Calculated properties

## CsTaAs2 (space group I-42d, #122)
DFT (LDA) results
remark: without LO-TO splitting
ω_max(Γ): 316 cm-1

## Ag2TaNbO6 (space group P4/mmm, #123)
DFT (r2SCAN) results
η of the EFG at Nb: 0.00
magnitude of CQ(Nb): 0.085 MHz
highest ν_NQR(Nb): 0.014 MHz